Computed values

r²SCAN predicts that RhAs (Pnma, #62) has an energy of formation of -0.52 eV per atom.
r²SCAN+rVV10 gives Sr$_2$AsH (P2$_1$/c, #14) an elastic constant (C44) of 23.1 GPa, an elastic constant (C55) of 25.1 GPa, an elastic constant (C66) of 31.8 GPa, an elastic constant (C15) of 5.6 GPa, an elastic constant (C25) of -5.3 GPa and an elastic constant (C35) of -0.4 GPa.
r²SCAN predicts that ZnIrTeO$_6$ (P$\bar{3}$1c, #163) has an electron mass (in the ab plane) of 2.8 m_e.
PET-MAD-S 1.6 (machine-learned potential) predicts that Ba$_2$Sr$_2$Zn (I4/mmm, #139) has a volume of 48.1 Å³ per atom.
r²SCAN predicts that the (10-11) surface of La2MgRuO6 (R-3) (ending in half a plane of Ru over O) has a tensile surface stress averaged over directions of -0.5 N/m.
r²SCAN gives Rh$_2$ErSi$_2$ (I4/mmm) a mean Bader charge (Er) of 1.70 e, a mean Bader charge (Rh) of -1.09 e and a mean Bader charge (Si) of 0.24 e.
r²SCAN predicts that 2H-CuGaO$_2$ (P6$_3$/mmc, #194) has a mean phonon frequency (Cu) of 166 cm-1, a mean phonon frequency (Ga) of 239 cm-1 and a mean phonon frequency (O) of 498 cm-1.
r²SCAN+rVV10 gives marcasite-type PtBi$_2$ a states at the Fermi level of 0.42 per eV per atom.
r²SCAN predicts that Y$_2$Rh$_3$Ga$_5$ (Ibam, #72) has an interband ε2 (3 eV) of 12 and an interband ε2 (5 eV) of 8.7.
r²SCAN gives Mn$_6$Co$_5$Ge (Cmmm, #65) a shear modulus of 100 GPa, a Young's modulus of 227 GPa, a Poisson ratio of 0.14, a density of 7.96 g/cm³, a hydrostatic bulk modulus of 103 GPa and a universal anisotropy index of 0.89.
PBEsol+U predicts that BaMnAsF (P4/nmm, #129) (remark: without LO-TO splitting) has a top optical phonon of 268 cm⁻¹.
vdW-DF2 predicts that GaAl3As2BiSb (Cm) has a volume of 29.5 Å³ per atom.